GGA-PBEsol run on Hf2Ni4ZnGa in P-3m1 finished: average DOS within approximately ±0.2 eV of the Fermi level = 0.638 states/eV per atom
r2SCAN meta-GGA run on cubic HgF2 in Fm-3m, No. 225 finished: Fröhlich coupling constant α for electrons = 2.02, electron polaron binding energy = 87 meV, polaron effective mass m*p (electron) = 0.46 mₑ, Fröhlich coupling constant α for holes = 6.60, average longitudinal optical (LO) phonon energy = 42 meV
HSE06 hybrid DFT run on rhombohedral RbNdTe2 in R-3m, No. 166, hole carriers finished: Seebeck coefficient at 600 K and a carrier concentration of 1e+18 cm⁻³ = 596 μV K⁻¹, Seebeck coefficient at 600 K and a carrier concentration of 1e+19 cm⁻³ = 399 μV K⁻¹, Seebeck coefficient at 600 K and a carrier concentration of 1e+20 cm⁻³ = 209 μV K⁻¹, Seebeck coefficient at 600 K and a carrier concentration of 1e+21 cm⁻³ = 61 μV K⁻¹
r2SCAN+rVV10 run on tetragonal Ba6As3O2 in I4/mmm, No. 139 finished: interband contribution to ε2 at 3 eV = 4.6, interband contribution to ε2 at 5 eV = 5.4